Computed values

Formula	Method	Remark	EF − Ev at the interface [eV]
crystalline W on top of a-ZrO2, with 2 O/nm² at the interface	r²SCAN with HSE06 band edges	a learned potential made the glass; doubtful	3.73